When AgCd2AlSe4 in I-42m, #121 is calculated with r2SCAN+rVV10, the unit cell volume (16 atoms) is 420.6 Å³ and the volume per atom is 26.29 Å³.

We ran PBEsol on Sr2ZrHfO6 in P4/mmm and found that its unit cell volume is 139.4 Å³ and its number of formula units Z is 1.